Computed values

SrNi2(PO4)2 [P-1]
functional: r2SCAN+U
nearest-neighbour P–O distance: 1.51 Å
nearest-neighbour Ni–O distance: 1.96 Å
nearest-neighbour Sr–O distance: 2.51 Å

BaSrTeS [R3m]
functional: r²SCAN
remark: signs depend on the cell's orientation
second-order NLO tensor element d33: 2.52 pm/V
second-order NLO tensor element d22: 1.93 pm/V
second-order NLO tensor element d31: -1.31 pm/V